Calculated properties

Q: What does r2SCAN meta-GGA give for LiSi (space group I41/a)?
A: The minimum Si–Si interatomic distance is 2.41 Å and the Li–Si nearest-neighbor distance is 2.62 Å.

Q: What does r2SCAN+rVV10 give for ordered Cs0.5Na0.5AgI2 (space group No. 23)?
A: The Ag–I nearest-neighbor distance is 2.67 Å, the Na–I nearest-neighbor distance is 3.05 Å and the Cs–I nearest-neighbor distance is 3.79 Å.

Q: What does r2SCAN meta-GGA give for LiIn5O8 (space group No. 216)?
A: The Li–O nearest-neighbor distance is 2.08 Å and the In–O nearest-neighbor distance is 2.10 Å.

Q: What does r2SCAN meta-GGA give for PbFCl-type EuOCl?
A: The Eu–O nearest-neighbor distance is 2.30 Å and the Eu–Cl nearest-neighbor distance is 3.08 Å.

Task: estimate the r2SCAN+rVV10 result for C18H14ClP (space group No. 2).
Answer: C–H nearest-neighbor distance 1.08 Å, minimum C–C interatomic distance 1.39 Å, C–Cl nearest-neighbor distance 1.74 Å and C–P nearest-neighbor distance 1.82 Å

Q: What does r2SCAN+rVV10 give for CdTe (space group P42/mnm)?
A: The Cd–Te nearest-neighbor distance is 2.80 Å.

Q: What does r2SCAN+U give for Tl2PuO2Cl4 (space group No. 12)?
A: The Pu–O nearest-neighbor distance is 1.73 Å, the Pu–Cl nearest-neighbor distance is 2.69 Å and the Tl–Cl nearest-neighbor distance is 3.27 Å.

Q: What does r2SCAN meta-GGA give for Zr5Zn4 (space group No. 193)?
A: The Zr–Zn nearest-neighbor distance is 2.79 Å and the minimum Zr–Zr interatomic distance is 2.88 Å.

Q: What does r2SCAN meta-GGA give for KAl(SO4)2 (space group C2/m)?
A: The S–O nearest-neighbor distance is 1.45 Å, the Al–O nearest-neighbor distance is 1.85 Å and the K–O nearest-neighbor distance is 2.82 Å.

Q: What does r2SCAN+rVV10 give for OsCl4 (space group No. 65)?
A: The Os–Cl nearest-neighbor distance is 2.26 Å.

Task: estimate the r2SCAN meta-GGA result for KZrS2F (space group P21/m).
Answer: Zr–F nearest-neighbor distance 2.00 Å, Zr–S nearest-neighbor distance 2.52 Å and K–F nearest-neighbor distance 2.60 Å

Task: estimate the r2SCAN meta-GGA result for GeAt4O12 (space group No. 2).
Answer: Ge–O nearest-neighbor distance 1.89 Å and At–O nearest-neighbor distance 1.91 Å

Task: estimate the r2SCAN+rVV10 result for CrBrF6 (space group No. 4).
Answer: Br–F nearest-neighbor distance 1.77 Å and Cr–F nearest-neighbor distance 1.89 Å

Q: What does r2SCAN meta-GGA give for Bi2ZnTiO6 (space group I4mm)?
A: The Ti–O nearest-neighbor distance is 1.77 Å, the Zn–O nearest-neighbor distance is 1.88 Å and the Bi–O nearest-neighbor distance is 2.30 Å.

Task: estimate the r2SCAN+rVV10 result for K2GeSe2S (space group No. 12).
Answer: Ge–S nearest-neighbor distance 2.29 Å, Ge–Se nearest-neighbor distance 2.30 Å and K–Se nearest-neighbor distance 3.20 Å

Task: estimate the r2SCAN meta-GGA result for ordered ZrSiTe0.5Se0.5 (space group No. 99).
Answer: minimum Si–Si interatomic distance 2.57 Å, Zr–Se nearest-neighbor distance 2.77 Å, Zr–Si nearest-neighbor distance 2.80 Å and Zr–Te nearest-neighbor distance 2.93 Å

Q: What does r2SCAN meta-GGA give for Sc6As2P3Se (space group C2/m)?
A: The Sc–P nearest-neighbor distance is 2.63 Å, the Sc–As nearest-neighbor distance is 2.72 Å and the Sc–Se nearest-neighbor distance is 2.77 Å.

Q: What does r2SCAN meta-GGA give for Ti5Nb3 (space group No. 25)?
A: The minimum Nb–Nb interatomic distance is 2.80 Å and the Ti–Nb nearest-neighbor distance is 2.80 Å.

Q: What does r2SCAN meta-GGA give for Pd6PtGe2 (space group R-3m)?
A: The Pd–Ge nearest-neighbor distance is 2.44 Å, the Pt–Ge nearest-neighbor distance is 2.51 Å and the Pd–Pt nearest-neighbor distance is 2.64 Å.

Task: estimate the r2SCAN meta-GGA result for Cs2Sr(CO3)2 (space group R-3m).
Answer: C–O nearest-neighbor distance 1.29 Å, Sr–O nearest-neighbor distance 2.49 Å and Cs–O nearest-neighbor distance 3.07 Å

Q: What does r2SCAN meta-GGA give for V2Re (space group I4/mmm)?
A: The V–Re nearest-neighbor distance is 2.60 Å.

Q: What does r2SCAN meta-GGA give for Y3Pt2Zn4 (space group C2/m)?
A: The minimum Zn–Zn interatomic distance is 2.49 Å, the Pt–Zn nearest-neighbor distance is 2.57 Å and the Y–Pt nearest-neighbor distance is 2.97 Å.

Q: What does r2SCAN meta-GGA give for LaMgCuGa (space group No. 216)?
A: The La–Cu nearest-neighbor distance is 3.03 Å, the La–Ga nearest-neighbor distance is 3.03 Å and the Mg–Cu nearest-neighbor distance is 3.03 Å.

Task: estimate the r2SCAN+rVV10 result for Tl2AgSbBr6 (space group No. 14).
Answer: Ag–Br nearest-neighbor distance 2.80 Å, Sb–Br nearest-neighbor distance 2.80 Å and Tl–Br nearest-neighbor distance 3.30 Å

Task: estimate the r2SCAN meta-GGA result for RbLaPdO3 (space group No. 12).
Answer: Pd–O nearest-neighbor distance 2.01 Å, La–O nearest-neighbor distance 2.40 Å and Rb–O nearest-neighbor distance 2.82 Å

Q: What does r2SCAN meta-GGA give for MgNi2IrC (space group No. 123)?
A: The Ni–C nearest-neighbor distance is 1.93 Å, the Ir–C nearest-neighbor distance is 1.98 Å and the Mg–Ir nearest-neighbor distance is 2.73 Å.

Task: estimate the r2SCAN meta-GGA result for ordered SrZn2In1.5Ga0.5 (space group No. 115).
Answer: Zn–In nearest-neighbor distance 2.67 Å, Zn–Ga nearest-neighbor distance 2.70 Å and Sr–Zn nearest-neighbor distance 3.45 Å

Task: estimate the r2SCAN meta-GGA result for La3Ni2Rh6Pt (space group No. 166).
Answer: Ni–Rh nearest-neighbor distance 2.51 Å, Rh–Pt nearest-neighbor distance 2.75 Å, La–Ni nearest-neighbor distance 3.08 Å and La–Rh nearest-neighbor distance 3.08 Å

Q: What does r2SCAN+U give for TlMnO3 (space group No. 15)?
A: The Mn–O nearest-neighbor distance is 1.93 Å and the Tl–O nearest-neighbor distance is 2.14 Å.

Task: estimate the r2SCAN meta-GGA result for Cs2AgF5 (space group P4/mmm).
Answer: Ag–F nearest-neighbor distance 2.00 Å and Cs–F nearest-neighbor distance 3.17 Å

Q: What does r2SCAN+rVV10 give for Y6MnSb2 (space group No. 189)?
A: The Y–Mn nearest-neighbor distance is 2.94 Å and the Y–Sb nearest-neighbor distance is 3.16 Å.

Q: What does r2SCAN meta-GGA give for Ni8Ga (space group No. 139)?
A: The minimum Ni–Ni interatomic distance is 2.44 Å and the Ni–Ga nearest-neighbor distance is 2.49 Å.